Ga5Sr6 (Immm, no. 71) by r2SCAN → plasma energy 1.84 eV, Fermi velocity vF (rms) 3.18 ×10⁵ m/s, ρλ 53.9 ×10⁻¹⁶ Ω m², smallest intraband plasma frequency 1.68 eV, ωp,max 1.96 eV, ρλ product along the best axis 47.5 ×10⁻¹⁶ Ω m²
Al3BaSi (I4mm, no. 107) by r2SCAN (remark: metallic, and in good metals electrons carry most of the heat) → electronic thermal conductivity from the Wiedemann–Franz law at room temperature 28 W m-1 K-1, B/G 1.49, vl 5.52 km s⁻¹, vt 3.28 km s⁻¹, average speed of sound 3.63 km s⁻¹, Debye characteristic temperature 383 K, lower limit of lattice thermal conductivity 0.84 W m-1 K-1